First-principles data

| Compound | Symmetry | Method | Result |
|---|---|---|---|
| CuC2O4·3H2O | Pcca | r²SCAN+rVV10 | magnetic moment 0.0 μB/atom |
| BeCaGe | P-6m2, #187 | GGA-PBEsol | density 3.55 g/cm³; states at Fermi level 0.39 per eV per atom |
| Ni₂Ti₂La | I4/mmm, #139 | r²SCAN | bulk modulus 100 GPa |
| YPdCuSn2 | I-4m2 | r²SCAN | formation energy -0.5 eV/atom |